{"formula": "PtSnS", "sg": "P213", "xc": "DFT-PBEsol", "cell volume (12 atoms) [Å³]": 228.2}
{"formula": "TaP", "sg": "P-6m2", "xc": "DFT (LDA)", "cell volume [Å³]": 30.45, "number of formula units Z": 1}